Compound  Symmetry  Functional  Remark  Result
SrB$_2$C$_2$  I4/mcm  r2SCAN+SOC  The undoped crystal's own electrons and holes change the coefficient by 10 μV/K or more up to 10¹⁸ per cm³ at 600 K and up to 10¹⁹ at 900 K, and the second set's often at heavier doping and lower temperature too. Those values hang on the gap, and on giving electrons and holes the same relaxation time. r2SCAN usually makes a gap too narrow. HSE06 gives these bands a gap of 0.85 eV  undoped Seebeck coefficient (a, 300 K) 254 μV/K; undoped Seebeck coefficient (a, 600 K) 135 μV/K; undoped Seebeck coefficient (a, 900 K) 81 μV/K; undoped Seebeck coefficient (c, 300 K) 176 μV/K; undoped Seebeck coefficient (c, 600 K) -26 μV/K; undoped Seebeck coefficient (c, 900 K) -97 μV/K
Zr$_2$TiNi$_4$Sb$_4$  I$\bar{4}$2m  r2SCAN+SOC  The undoped crystal's own electrons and holes change the coefficient by 10 μV/K or more up to 10¹⁸ per cm³ at 600 K and up to 10¹⁹ at 900 K, and the second set's often at heavier doping and lower temperature too. Those values, of which some even have their sign reversed, hang on the gap, and on giving electrons and holes the same relaxation time. HSE06 gives these bands a gap of 0.69 eV  undoped Seebeck coefficient (300 K) 186 μV/K; undoped Seebeck coefficient (600 K) 15 μV/K; undoped Seebeck coefficient (900 K) -63 μV/K
Sn$_2$TeSe$_6$  C2/m  r2SCAN+SOC  The undoped crystal's own electrons and holes change the coefficient by 10 μV/K or more up to 10¹⁹ per cm³ at 600 K and up to 10²⁰ at 900 K, and the second set's often at heavier doping and lower temperature too. Those values, of which some even have their sign reversed, hang on the gap, and on giving electrons and holes the same relaxation time. r2SCAN usually makes a gap too narrow. HSE06 gives these bands a gap of 0.58 eV  undoped Seebeck coefficient (third, 300 K) -87 μV/K; undoped Seebeck coefficient (third, 600 K) -55 μV/K; undoped Seebeck coefficient (third, 900 K) -48 μV/K
ordered Cd$_{0.75}$Zn$_{0.25}$Se  P$\bar{4}$3m  r2SCAN+SOC  -  undoped Seebeck coefficient (600 K) -706 μV/K; undoped Seebeck coefficient (900 K) -459 μV/K
PtSnSe  Pca2$_1$  HSE06+SOC  -  undoped Seebeck coefficient (a, 600 K) -340 μV/K; undoped Seebeck coefficient (a, 900 K) -222 μV/K; undoped Seebeck coefficient (b, 600 K) 92 μV/K; undoped Seebeck coefficient (b, 900 K) 75 μV/K; undoped Seebeck coefficient (c, 600 K) -373 μV/K; undoped Seebeck coefficient (c, 900 K) -244 μV/K
InSnSbSe  R3m  r2SCAN+SOC  The undoped crystal's own electrons and holes change the coefficient by 10 μV/K or more up to 10²⁰ per cm³ at 300 K, up to 10²⁰ at 600 K and up to 10²¹ at 900 K, and the second set's often at heavier doping and lower temperature too. Those values hang on the overlap, and on giving electrons and holes the same relaxation time. r2SCAN can close a real gap. HSE06 gives these bands no gap  undoped Seebeck coefficient (a, 300 K) 25 μV/K; undoped Seebeck coefficient (a, 600 K) 29 μV/K; undoped Seebeck coefficient (a, 900 K) 25 μV/K; undoped Seebeck coefficient (c, 300 K) -9 μV/K; undoped Seebeck coefficient (c, 600 K) -16 μV/K; undoped Seebeck coefficient (c, 900 K) -17 μV/K
ZnMoN$_2$  P6$_3$/mmc  r2SCAN+SOC  The undoped crystal's own electrons and holes change the coefficient by 10 μV/K or more up to 10¹⁹ per cm³ at 600 K and up to 10¹⁹ at 900 K, and the second set's often at heavier doping and lower temperature too. Those values, of which some even have their sign reversed, hang on the gap, and on giving electrons and holes the same relaxation time. r2SCAN usually makes a gap too narrow. HSE06 gives these bands a gap of 0.98 eV  undoped Seebeck coefficient (300 K) -214 μV/K; undoped Seebeck coefficient (600 K) -146 μV/K; undoped Seebeck coefficient (900 K) -114 μV/K
Nb$_2$Rh$_2$GaSb  I$\bar{4}$2d  r2SCAN+SOC  The undoped crystal's own electrons and holes change the coefficient by 10 μV/K or more up to 10¹⁸ per cm³ at 600 K and up to 10¹⁹ at 900 K, and the second set's often at heavier doping and lower temperature too. Those values, of which some even have their sign reversed, hang on the gap, and on giving electrons and holes the same relaxation time. HSE06 gives these bands a gap of 0.91 eV  undoped Seebeck coefficient (a, 300 K) -218 μV/K; undoped Seebeck coefficient (a, 600 K) -126 μV/K; undoped Seebeck coefficient (a, 900 K) -136 μV/K; undoped Seebeck coefficient (c, 300 K) -494 μV/K; undoped Seebeck coefficient (c, 600 K) -327 μV/K; undoped Seebeck coefficient (c, 900 K) -235 μV/K
TeSe$_2$  R$\bar{3}$m  r2SCAN+SOC  The undoped crystal's own electrons and holes change the coefficient by 10 μV/K or more up to 10¹⁹ per cm³ at 300 K, up to 10²⁰ at 600 K and up to 10²⁰ at 900 K, and the second set's often at heavier doping and lower temperature too. Those values, of which some even have their sign reversed, hang on the gap, and on giving electrons and holes the same relaxation time. r2SCAN usually makes a gap too narrow. HSE06 gives these bands a gap of 0.21 eV  undoped Seebeck coefficient (300 K) -89 μV/K; undoped Seebeck coefficient (600 K) -38 μV/K; undoped Seebeck coefficient (900 K) -18 μV/K
Ba$_3$Sc$_2$S$_6$  I4/mmm  HSE06+SOC  -  undoped Seebeck coefficient (a, 900 K) 195 μV/K
BiInSe$_3$  Cmc2$_1$  r2SCAN+SOC  The undoped crystal's own electrons and holes change the coefficient by 10 μV/K or more up to 10¹⁸ per cm³ at 900 K, and the second set's often at heavier doping and lower temperature too. Those values hang on the gap, and on giving electrons and holes the same relaxation time. r2SCAN usually makes a gap too narrow. HSE06 gives these bands a gap of 1.15 eV  undoped Seebeck coefficient (600 K) -306 μV/K; undoped Seebeck coefficient (900 K) -204 μV/K
gudmundite (FeSbS)  -  r2SCAN+SOC  The undoped crystal's own electrons and holes change the coefficient by 10 μV/K or more up to 10¹⁸ per cm³ at 600 K and up to 10²⁰ at 900 K, and the second set's often at heavier doping and lower temperature too. Those values, of which some even have their sign reversed, hang on the gap, and on giving electrons and holes the same relaxation time. r2SCAN usually makes a gap too narrow  undoped Seebeck coefficient (600 K) -37 μV/K; undoped Seebeck coefficient (900 K) -129 μV/K
ordered Cd$_{0.25}$Zn$_{0.75}$Se  P$\bar{4}$m2  r2SCAN+SOC  -  undoped Seebeck coefficient (a, 900 K) -599 μV/K; undoped Seebeck coefficient (c, 900 K) -662 μV/K
ordered CdSnSb$_{0.5}$P$_{1.5}$  C2  r2SCAN+SOC  The undoped crystal's own electrons and holes change the coefficient by 10 μV/K or more up to 10¹⁸ per cm³ at 600 K and up to 10¹⁹ at 900 K, and the second set's often at heavier doping and lower temperature too. Those values, of which some even have their sign reversed, hang on the gap, and on giving electrons and holes the same relaxation time. r2SCAN usually makes a gap too narrow. HSE06 gives these bands a gap of 0.79 eV  undoped Seebeck coefficient (300 K) -543 μV/K; undoped Seebeck coefficient (600 K) -270 μV/K; undoped Seebeck coefficient (900 K) -172 μV/K
CaY2Te4  P2/m  HSE06+SOC  -  undoped Seebeck coefficient (600 K) -121 μV/K; undoped Seebeck coefficient (900 K) -122 μV/K
ScNiP  Pnma  r2SCAN+SOC  The undoped crystal's own electrons and holes change the coefficient by 10 μV/K or more up to 10²⁰ per cm³ at 300 K, up to 10²⁰ at 600 K and up to 10²¹ at 900 K, and the second set's often at heavier doping and lower temperature too. Those values, of which some even have their sign reversed, hang on the overlap, and on giving electrons and holes the same relaxation time. r2SCAN can close a real gap. HSE06 gives these bands no gap  undoped Seebeck coefficient (a, 300 K) -3 μV/K; undoped Seebeck coefficient (a, 600 K) -28 μV/K; undoped Seebeck coefficient (a, 900 K) -37 μV/K; undoped Seebeck coefficient (b, 300 K) -21 μV/K; undoped Seebeck coefficient (b, 600 K) -8 μV/K; undoped Seebeck coefficient (b, 900 K) -10 μV/K
γ-GeSe  -  HSE06+SOC  -  undoped Seebeck coefficient (300 K) -168 μV/K; undoped Seebeck coefficient (600 K) -114 μV/K; undoped Seebeck coefficient (900 K) -95 μV/K
InTe  R$\bar{3}$m  HSE06+SOC  -  undoped Seebeck coefficient (600 K) -66 μV/K; undoped Seebeck coefficient (900 K) -86 μV/K
Ge2Sb2S5  P-3m1  r2SCAN+SOC  The undoped crystal's own electrons and holes change the coefficient by 10 μV/K or more up to 10²⁰ per cm³ at 300 K, up to 10²⁰ at 600 K and up to 10²¹ at 900 K, and the second set's often at heavier doping and lower temperature too. Those values, of which some even have their sign reversed, hang on the overlap, and on giving electrons and holes the same relaxation time. r2SCAN can close a real gap. HSE06 gives these bands a gap of 0.07 eV  undoped Seebeck coefficient (300 K) -18 μV/K; undoped Seebeck coefficient (600 K) -46 μV/K; undoped Seebeck coefficient (900 K) -52 μV/K
Ba$_2$ZnAs$_2$  Ibam  r2SCAN+SOC  The undoped crystal's own electrons and holes change the coefficient by 10 μV/K or more up to 10¹⁹ per cm³ at 900 K, and the second set's often at heavier doping and lower temperature too. Those values hang on the gap, and on giving electrons and holes the same relaxation time. r2SCAN usually makes a gap too narrow. HSE06 gives these bands a gap of 1.11 eV  undoped Seebeck coefficient (600 K) -11 μV/K; undoped Seebeck coefficient (900 K) -2 μV/K
Ag$_2$SnSe$_2$S  Cmc2$_1$  r2SCAN+SOC  The undoped crystal's own electrons and holes change the coefficient by 10 μV/K or more up to 10¹⁸ per cm³ at 300 K, up to 10¹⁹ at 600 K and up to 10²⁰ at 900 K, and the second set's often at heavier doping and lower temperature too. Those values, of which some even have their sign reversed, hang on the gap, and on giving electrons and holes the same relaxation time. r2SCAN usually makes a gap too narrow. HSE06 gives these bands a gap of 0.80 eV  undoped Seebeck coefficient (a, 300 K) -317 μV/K; undoped Seebeck coefficient (a, 600 K) -184 μV/K; undoped Seebeck coefficient (a, 900 K) -148 μV/K; undoped Seebeck coefficient (b, 300 K) -370 μV/K; undoped Seebeck coefficient (b, 600 K) -176 μV/K; undoped Seebeck coefficient (b, 900 K) -121 μV/K
β-InSe  -  HSE06+SOC  -  undoped Seebeck coefficient (600 K) -447 μV/K; undoped Seebeck coefficient (900 K) -318 μV/K
Ag$_5$ScF$_8$  C2  r2SCAN+SOC  The undoped crystal's own electrons and holes change the coefficient by 10 μV/K or more up to 10¹⁹ per cm³ at 900 K, and the second set's often at heavier doping and lower temperature too. Those values, of which some even have their sign reversed, hang on the gap, and on giving electrons and holes the same relaxation time. r2SCAN usually makes a gap too narrow. HSE06 gives these bands a gap of 2.71 eV; The holes are so heavy that they may hop rather than move in bands, which the calculation assumes  undoped Seebeck coefficient (900 K) -710 μV/K
Pd2Si  P-62m  r2SCAN+SOC  The undoped crystal's own electrons and holes change the coefficient by 10 μV/K or more up to 10²¹ per cm³ at 300 K, up to 10²¹ at 600 K and up to 10²¹ at 900 K, and the second set's often at heavier doping and lower temperature too. Those values hang on the overlap, and on giving electrons and holes the same relaxation time. HSE06 gives these bands no gap  undoped Seebeck coefficient (300 K) 5 μV/K; undoped Seebeck coefficient (600 K) 11 μV/K; undoped Seebeck coefficient (900 K) 16 μV/K